Formula  Symmetry  Functional  Lowest optical-branch frequency at the BZ center (negative for an imaginary mode) [1/cm]
Cd2Sc2O5  R3m  r2SCAN meta-GGA  42.29